Simulation summary

## Sr$_{4}$SeS$_{3}$ [C2/m], native S interstitial ($\mathrm{S_{i}}$)
r2SCAN+rVV10 with HSE06 band edges results
full width at half maximum of the emission band at 300 K for hole capture at charge -2: 0.56 eV

## Cu$_{3}$YTe$_{3}$ [R$\bar{3}$]
HSE06 results
theoretical min. direct gap: 1.77 eV
observed: Cu3YTe3 (trigonal, P-3): band gap 0.72 eV (thermal gap from conductivity)

## WSi$_{2}$C$_{3}$ [P3m1]
HSE06 results
density of electronic states g(E) within roughly 0.2 eV on either side of the Fermi level: 0.189 states/eV per atom

## CoFeTi$_{6}$ [I4/mmm]
r2SCAN results
Ti 3d PDOS per atom integrated over occupied states: 3.0
occupied Ti 3d band centre relative to E$_{F}$: -1.42 eV
Fe 3d PDOS per atom integrated over occupied states: 7.0
occupied Fe 3d band centre relative to E$_{F}$: -1.88 eV
Co 3d PDOS per atom integrated over occupied states: 7.8
occupied Co 3d band centre relative to E$_{F}$: -2.52 eV

## Cu$_{4}$Bi$_{5}$S$_{10}$ [C2/m]
r2SCAN results
rigidity modulus: 21.7 GPa
Young's modulus E: 56.9 GPa
Poisson's ratio ν: 0.31
ρ: 6.43 g/cc
bulk modulus of elasticity: 48.2 GPa
elastic anisotropy (universal index): 0.50
observed: density 6.39 g/cm³ (single crystal, X-ray density, X-ray diffraction)

## SnTmRbBr$_{6}$ [P312]
HSE06 results
remark: 4f levels left out
theoretical band-gap energy: 4.26 eV

## Si(110) covered by Ti$_{5}$Si$_{3}$, with Hf segregated at the interface
r2SCAN results
interfacial energy: 0.22 J/m^2

## alpha-boron suboxide
PBE results
a-axis lattice constant: 5.391 angstrom
unit-cell edge length c: 12.316 angstrom
observed: a = 5.37, c = 12.31 Å (rhombohedral, hexagonal axes)

## Zr$_{3}$Y$_{2}$Si$_{4}$ [P2$_{1}$/c]
r2SCAN results
K$_{0}$: 115 GPa

## Ba3Ag4Bi4 [Immm]
r2SCAN+rVV10 results
nearest-neighbour Ag–Ag distance: 2.83 angstrom
first-neighbor distance r(Ag–Bi): 2.93 angstrom
first-neighbor distance r(Ba–Bi): 3.46 angstrom

## Sn$_{2}$Sr$_{3}$Ge$_{2}$ [Immm]
r2SCAN results
Sn 5s PDOS per atom integrated over occupied states: 1.6
occupied Sn 5s band centre relative to E$_{F}$: -7.48 eV
Sn 5p PDOS per atom integrated over occupied states: 3.4
occupied Sn 5p band centre relative to E$_{F}$: -2.32 eV
Ge 4s PDOS per atom integrated over occupied states: 1.5
occupied Ge 4s band centre relative to E$_{F}$: -8.75 eV

## AlAgMg [Imma]
r2SCAN results
rigidity modulus: 47.2 GPa
Young's modulus E: 119 GPa
Poisson's ratio ν: 0.26
ρ: 4.88 g/cc
bulk modulus of elasticity: 82.4 GPa
elastic anisotropy (universal index): 0.44